Crystal & Space group & Theory & Result \\
\hline
samarium rhenium oxide (Sm$_{3}$Re$_{2}$O$_{9}$) & P$\bar{1}$ & DFT (r2SCAN) & elastic stiffness C44 72.0 GPa; elastic stiffness C55 76.0 GPa; elastic stiffness C66 65.5 GPa; elastic stiffness C14 -2.7 GPa; elastic stiffness C15 -3.4 GPa; elastic stiffness C16 17.8 GPa \\
Sr2CrN3 & P-1 & DFT (r2SCAN) & elastic stiffness C11 130 GPa; elastic stiffness C12 57.3 GPa; elastic stiffness C13 64.1 GPa; elastic stiffness C22 192 GPa; elastic stiffness C23 66.4 GPa; elastic stiffness C33 200 GPa \\